Computed values

Task: estimate the r2SCAN result for Ti₄AsSe₅ in C2/m.
Answer: electric field gradient (EFG) Vzz at arsenic nuclei 1.14 ×10²¹ V/m², η of the EFG at As 0.15, absolute value of the nuclear quadrupole coupling constant of arsenic 8.61 MHz and highest As NQR frequency 4.32 MHz

Task: estimate the HSE06 result for saltonseaite (MnNaK₃Cl₆) in R-3c.
Answer: computed min. direct gap 5.67 eV

Q: What does BEEF-vdW give for SnAuAg₄ in C2 (-3.6% strain applied along the [001] axis)?
A: The computed band gap Eg is 0.00 eV.

Q: What does r2SCAN give for CrSbSe₂ in R-3m?
A: The N(EF) with SOC is 0.17 per eV per atom.

Task: estimate the r2SCAN-L result for Ag₅Cd in F-43m.
Answer: heat of formation 0.09 eV per atom

Q: What does r2SCAN give for Hf₃N₄ in Cmcm?
A: The density is 11.82 g cm⁻³ and the cohesive energy is 7.32 eV per atom.
When Hf3N4 (cubic (c-Hf3N4), I-43d) is measured, the density is 13.06 g/cm³.

Q: What does LDA give for GaFe₃Si₂ in P6/mmm?
A: The D(E) averaged from about 0.4 eV below to about 0.4 eV above EF is 0.584 states/eV per atom and the maximum site-projected spin moment is 1.450 μB.

Task: estimate the r2SCAN+rVV10 result for Cd₂RbCs₃Cl₈ in P-3m1.
Answer: CBM effective mass 0.49 m0